cubic double perovskite Sr2CrTaO6, (1 1 0)-oriented surface, half a plane of O termination above Sr2CrTaO2 by r²SCAN+U => moment within spheres of topmost atoms (Cr) 2.19 μB
rutile zinc difluoride by HSEsol => calculated band gap 6.07 eV [measured: band gap = 7.0 eV]
La2Au6Al3 in R-3c by r2SCAN meta-GGA => elastic constant (C11) 160 GPa, elastic constant (C12) 86.8 GPa, elastic constant (C13) 90.6 GPa, elastic constant (C33) 155 GPa, elastic constant (C44) 35.4 GPa, elastic constant (C14) -6.7 GPa
Sc4MgRhCu2 in R-3m by r2SCAN meta-GGA (remark: metallic, and in good metals electrons carry most of the heat) => bulk over shear modulus 2.68, longitudinal sound speed 5.13 km/s, transverse sound speed 2.56 km/s, mean sound speed 2.87 km/s, Debye temperature 325 K, minimum lattice thermal conductivity 0.82 W/(m K)
Ag2P2O7 in C2/c, 600 K by r2SCAN meta-GGA => lattice thermal conductivity 1.4 W/(m K), isotopically pure lattice thermal conductivity 1.4 W/(m K), lattice thermal conductivity in 100 nm grains 1.3 W/(m K), lattice thermal diffusivity 0.53 mm²/s, isochoric heat capacity 2.69 MJ/(m³ K), heat capacity weighted anharmonic linewidth percent of frequency 6.7
MoO in P42/mmc by r²SCAN+U => largest atomic moment 2.01 μB, magnetisation 0.00 T, lead of parallel spins over the best other order -394.7 meV per magnetic atom
MgRuGe in P4/nmm by r2SCAN meta-GGA => interband ε2 (3 eV) 9.6, interband ε2 (5 eV) 9.2
CsPuSeS in R3m by r²SCAN+rVV10 => energy above hull 25 meV/atom, cohesive energy 4.43 eV/atom, density 6.34 g/cm³, formation energy with spin-orbit coupling -1.849 eV/atom
ScTaC in Pmmn by r2SCAN meta-GGA => colour CIELAB (L*) 73, colour CIELAB (a*) 4, colour CIELAB (b*) 7, colour CIELAB (C*) 9
NbV3O8 in Cm, 600 K by r²SCAN+U => lattice thermal conductivity (a) 2.8 W/(m K), lattice thermal conductivity (b) 4.3 W/(m K), lattice thermal conductivity (c) 2.9 W/(m K)
ErCl3 (erbium(III) chloride) in C2/m by RPBE => formation energy -2.30 eV per atom [measured: formation enthalpy = -998.7 kJ/mol (298 K)]
VN (100) (Fm-3m) on top of BiOF (001) (P4/nmm) by r²SCAN+rVV10 (remark: this method failed a lab check: work of separation) => work of separation 0.77 J/m²
TaWMoMn in F-43m by r2SCAN meta-GGA => absorption of a small sphere in water (400 to 700 nm) 8.0 μm²/μm³, absorption of a small sphere in water (700 to 1350 nm) 2.0 μm²/μm³
C34H28N4 in C2/m by r²SCANh => calculated smallest direct gap 1.560 eV
Tl3Y3WO12 in R3 by r2SCAN meta-GGA => net magnetic moment 0.00 μB per atom
C18H22CoN4O16 in P-1 by r²SCAN+rVV10 => formation energy -0.37 eV per atom
Ag5Al2 in C2/m by r2SCAN meta-GGA => field gradient Vzz (Al) 0.14 ×10²¹ V/m², field gradient's asymmetry (Al) 0.32, quadrupole coupling size (Al) 0.504 MHz, highest NQR line (Al) 0.148 MHz
Rb2NiO2 in I4/mmm by HSE06 hybrid DFT => calculated band gap 4.12 eV
SrSe3 in Pc by r²SCAN+rVV10 => distance to the next valence band 0.50 eV
Cs3RbAu2P2 in Pm by r²SCAN+rVV10 => elastic constant (C44) 10.8 GPa, elastic constant (C55) 15.2 GPa, elastic constant (C66) 9.0 GPa, elastic constant (C15) -5.0 GPa, elastic constant (C25) 6.8 GPa, elastic constant (C35) 0.3 GPa
Li4SrN2 in I4_1/amd, hole-type charge carriers by r²SCAN + SOC (remark: The undoped crystal's own electrons and holes change the coefficient by 10 μV/K or more up to 10¹⁸ per cm³ at 900 K, and the second set's often at heavier doping and lower temperature too. Those values hang on the gap, and on giving electrons and holes the same relaxation time. r2SCAN usually makes a gap too narrow. HSE06 gives these bands a gap of 1.83 eV) => highest power factor over relaxation time (300 K) 8.1 ×10¹⁰ W/(m K² s), highest power factor over relaxation time (600 K) 14 ×10¹⁰ W/(m K² s), highest power factor over relaxation time (900 K) 16 ×10¹⁰ W/(m K² s)
Ta3V3Ir2 in Pmm2 by r2SCAN meta-GGA => colour CIELAB (L*) 85, colour CIELAB (a*) -2, colour CIELAB (b*) 3, colour CIELAB (C*) 3
Ba2Bi in I4/mmm by r²SCAN+rVV10 => absorption of a small sphere in water (400 to 700 nm) 13 μm²/μm³, absorption of a small sphere in water (700 to 1350 nm) 4.2 μm²/μm³
LaPtCuAl5 in Imm2 by r2SCAN meta-GGA => volume 18.1 Å³ per atom